Simulation summary

When Eu3Dy2Si3 (Cmm2) is calculated with r2SCAN meta-GGA, the V/N is 26.4 Å^3/atom.

When monoclinic Y2MgZr3N6 (C2/m) is calculated with r2SCAN meta-GGA, the ħω_p (intraband, unscreened) is 5.02 eV, the smallest principal value of unscreened ħω_p is 4.69 eV, the energy of the lowest plasmon mode is 2.00 eV, the width of the transparency window above the plasmon is 0.82 eV, the plasmonic quality factor −ε1/ε2 at 633 nm is 0.21 and the absorptance averaged over the solar spectrum in the opaque limit is 47 %.

We ran r2SCAN meta-GGA on hexagonal Ca2Mg2NiAs3 (P63/mmc) and found that its degree of transport spin polarisation is -15 %.

When monoclinic Ni8ZnGe2 (C2/m) is calculated with r2SCAN meta-GGA, the Ni 3d partial density of states at the Fermi level per eV per Ni atom is 0.76, the Zn 3d partial density of states at the Fermi level per eV per Zn atom is 0.014, the Ge 4s partial density of states at the Fermi level per eV per Ge atom is 0.070 and the Ge 4p partial density of states at the Fermi level per eV per Ge atom is 0.23.

We ran HSE06 hybrid DFT on Ce on Si's site in amorphous Si3N4 (mean over sites) (remark: this method missed its lab check in oxides; a learned potential made the glass) and found that its vertical transition level (0 → -1) relative to the valence band maximum is 2.97 eV, its 0 → -1 charge transition level below the conduction band bottom, atoms fixed in the relaxed structure of charge state 0 is 1.24 eV, its vertical transition level (-1 → 0) relative to the valence band maximum is 1.19 eV and its -1 → 0 charge transition level below the conduction band bottom, atoms fixed in the relaxed structure of charge state -1 is 3.02 eV.

We ran r2SCAN meta-GGA on Cd5(BO3)3F (Cm) (remark: signs depend on the cell's orientation) and found that its electro-optic tensor element r62 is 0.82 pm/V, its electro-optic tensor element r23 is 0.18 pm/V, its electro-optic tensor element r51 is 0.03 pm/V and its electro-optic tensor element r53 is 0.00 pm/V.

We ran HSE06+SOC on Au4SnP10 (R3m) and found that its ratio of electrical conductivity to relaxation time at 300 K without doping is 7.3 ×10¹⁸ per Ω m s, its ratio of electrical conductivity to relaxation time at 600 K without doping is 8.1 ×10¹⁸ per Ω m s and its ratio of electrical conductivity to relaxation time at 900 K without doping is 9.4 ×10¹⁸ per Ω m s.

When A15 Cr3Si is calculated with B3LYP, the calculated energy band gap is 0.39 eV. Experimentally, it has a band gap of 0 eV (A15, metallic, no gap).

We ran r²SCAN+rVV10 on monoclinic Rb2(SH)Br (P21/m) and found that its effective mass of holes in the b direction is 2.8 m_e, its mh* (20° from a*) is 12 m_e and its hole effective mass at 20 degrees from the crystallographic c direction is 18 m_e.

When tetragonal ThRh2B2C (I4/mmm) is calculated with r2SCAN meta-GGA, the electron–phonon mass-enhancement parameter λ is 0.26, the share of the total EPC constant due to the three lowest-frequency phonon branches is 31 %, the critical temperature for superconductivity is 0.00 K, the anisotropic Tc is 0.00 K, the γ (with electron-phonon mass enhancement) is 3.2 mJ/(K² mol of formula units) and the Fermi-level density of states g(EF) summed over spin is 0.18 per eV per atom.

When monoclinic IrZn4 (C2/c) is calculated with the learned potential PET-MAD, at its own relaxed structure and not DFT's, the volume after relaxation with a machine learning potential is 13.79 Å^3/atom, the MLIP formation energy (MLIP-relaxed structures) is -0.275 eV atom⁻¹ and the MLIP energy above competing phases (MLIP-relaxed structures) is 4 meV/atom.

When tetragonal Sr5Bi3F (I4/mcm) is calculated with r²SCAN+rVV10 (remark: without LO-TO splitting), the highest-frequency Γ mode without LO–TO splitting is 267 cm^-1.

When rhombohedral Rb5InPb8 (R-3m) is calculated with HSE06+SOC, the intrinsic thermopower at 300 K is -223 μV/K and the intrinsic thermopower at 600 K is -75 μV/K.

We ran DFT (PBEsol) on orthorhombic Lu2InGe (Amm2) and found that its wavenumber of the lowest-lying optical phonon at the Brillouin zone centre (negative if imaginary) is 59.41 cm^-1, its λe-ph is 0.341 and its electron mean free path (EMFP) at 300 K is 6.200 nm.

When rhombohedral BaLa2Mg2In2 (R-3m) is calculated with r2SCAN meta-GGA, the occupation n_5s per In atom is 1.4, the In 5s-band center vs. EF (occupied states) is -5.70 eV, the occupation n_5p per In atom is 3.1 and the In 5p-band center vs. EF (occupied states) is -1.57 eV.

We ran r2SCAN meta-GGA on cubic ordered Mg0.75Zn0.25S (P-43m) and found that its average Mg Bader charge is 1.67 e, its average Zn Bader charge is 0.98 e and its average S Bader charge is -1.50 e.